First-principles data

Crystal  Symmetry  Method  Total spin moment per formula unit [μB]
hexagonal iron diboride (FeB2)  P6/mmm, No. 191  DFT-LDA  0.51
Ba2CuSn2F14  C2/c  r2SCAN meta-GGA  1.00